| Compound | Space group | Functional | Result |
|---|---|---|---|
| ZrSnO3 | R-3, No. 148 | DFT-r2SCAN | unit-cell volume (hexagonal axes) 546.9 Å³; number of formula units Z 6; volume per atom 18.23 Å³ |
| Hf3NbAl2 | C2/m, No. 12 | DFT-PBEsol | volume of the unit cell (12 atoms) 223.7 Å³ |
| Cd8S4Se3Te | Pm, No. 6 | DFT-PBE | cell volume V 456.8 Å³; number of formula units Z 1; volume per atom 28.55 Å³ |
| CsNaSe | P-6m2, No. 187 | DFT-r2SCAN | unit cell volume 108.3 Å³; number of formula units Z 1 |
| La2Ni2Ga | Immm | PBEsol+U | unit cell volume (10 atoms) 196.9 Å³ |
| fcc copper | - | DFT-PBEsol | cell volume V (4 atoms) 45.04 Å³ |
| In3Ga2AsSb4 | R3m, No. 160 | PET-OMAD-S (machine-learned potential) | cell volume V (hexagonal axes) 925.6 Å³; number of formula units Z 3; volume per atom 30.85 Å³ |
| titanium monosilicide | P6_3/mmc, No. 194 | DFT-PBE | conventional cell volume (Z = 2) 68.03 Å³; volume per atom 17.01 Å³ |
| In3AlSb2Te6 | C2/m, No. 12 | HSEsol | cell volume 714.1 Å³; number of formula units Z 2 |
| CaInAs | P63/mmc | DFT-PBEsol | volume of the unit cell 147.4 Å³; number of atoms in the cell 6 |
| Hf4FeGa | P4/mcc, No. 124 | SevenNet-0 (machine-learned potential) | unit-cell volume (Z = 2) 230.8 Å³ |
| Hf3Co5B2 | P4/mbm, No. 127 | DFT-PBE | unit cell volume 243.6 Å³; number of atoms in the cell 20; volume per atom 12.18 Å³ |